Simulation summary

Calculations on Rb2HCl [P4/mmm, no. 123] with Hartree-Fock yield a unit cell volume of 150.0 Å³ and a number of formula units Z of 1. Calculations on Ni5CuGa2Al2 [R-3m] with DFT (r2SCAN) yield a cell volume V (hexagonal axes) of 348.6 Å³ and a number of formula units Z of 3. Calculations on K4TeSe [P4/mmm, no. 123] with vdW-DF-cx yield a volume of the conventional unit cell of 247.3 Å³ and a number of formula units Z of 1. With SevenNet-0 (machine-learned potential), we obtain for PtCu [R-3m] a cell volume (hexagonal axes, 12 atoms) of 168.4 Å³. With PET-MAD-S 1.6 (machine-learned potential), we obtain for InScO3 [P63/mmc, no. 194] a cell volume V (Z = 2) of 127.8 Å³ and a volume per atom of 12.78 Å³. With DFT (r2SCAN), we obtain for LaY2S3 [Immm, no. 71] a unit cell volume of 270.7 Å³ and a number of atoms in the cell of 12. With DFT (r2SCAN), we obtain for CdZn3Si2O8 [R-3m, no. 166] a unit-cell volume (hexagonal axes) of 428.0 Å³, a number of formula units Z of 3 and a volume per atom of 10.19 Å³. Calculations on InGaAl2As2Sb2 [Fmm2, no. 42] with PET-OMat-S (machine-learned potential) yield a unit-cell volume of 901.7 Å³ and a number of formula units Z of 4. With r2SCAN+rVV10, we obtain for CaPb2Br6 [R-3m, no. 166] a volume of the unit cell (hexagonal axes) of 921.8 Å³ and a number of formula units Z of 3. With DFT-PBE, we obtain for K4SeS [P4/mmm, no. 123] a unit cell volume of 220.3 Å³ and a number of atoms in the cell of 6. With r2SCAN+rVV10, we obtain for Ca2MgCrN4 [I-4, no. 82] a conventional cell volume of 212.8 Å³, a number of formula units Z of 2 and a volume per atom of 13.30 Å³. With PET-OMat-S (machine-learned potential), we obtain for KHoS2 [R-3m, no. 166] (remark: not the ground state) a volume of the conventional unit cell (hexagonal axes) of 311.2 Å³, a number of formula units Z of 3 and a volume per atom of 25.93 Å³. Calculations on AgCd2GaSe4 [I-4, no. 82] with DFT (r2SCAN) yield a unit cell volume (Z = 2) of 429.3 Å³ and a volume per atom of 26.83 Å³. Calculations on Sr2ScTaO6 [P4/mmm, no. 123] with DFT-PBE yield a volume of the unit cell of 136.6 Å³, a number of formula units Z of 1 and a volume per atom of 13.66 Å³. With hybrid DFT (HSE06), we obtain for Hf3NiO [Cmcm, no. 63] a unit-cell volume (20 atoms) of 310.0 Å³. With SCAN, we obtain for β-trilithium antimonide a cell volume V of 280.0 Å³ and a number of formula units Z of 4.